Calculations on rhombohedral CrVS₃ in R3̄, no. 148 with DFT-r2SCAN yield a bulk modulus of 96 GPa.